orthorhombic Si₂N₂O(010) deposited on cubic Nb(100) | r²SCAN+rVV10 (remark: an idealized interface; this method failed its lab check) | inverse interface capacitance with relaxed ions: -1.2 m²/F | added equivalent oxide thickness with relaxed ions: -0.4 Å
Pbam PbZrO3(001), distorted by relaxation, on Fm-3m VN(100) | r²SCAN+rVV10 (remark: it rests on a soft mode; an idealized interface; this method failed its lab check) | inverse interface capacitance with relaxed ions: 0.2 m²/F | added equivalent oxide thickness with relaxed ions: 0.1 Å
Fm-3m SrF2(110) on monolayer MoSe2 | r²SCAN+rVV10 (remark: an idealized interface; this method failed its lab check) | inverse interface capacitance with relaxed ions: 6.9 m²/F | added equivalent oxide thickness with relaxed ions: 2.4 Å
P21/c La2SiO5(010) on Im-3m Mo(100) | r²SCAN+rVV10 (remark: an idealized interface; this method failed its lab check) | inverse interface capacitance with relaxed ions: -0.4 m²/F | added equivalent oxide thickness with relaxed ions: -0.2 Å